Computed values

crystal  space group  theory  incompressibility [GPa]
TaSn  P213  r2SCAN  155
YRhCuGe2  I-4m2  r2SCAN  126
LiScSi  F-43m  r2SCAN  57
MnCo2Pt  Fm-3m  r2SCAN  183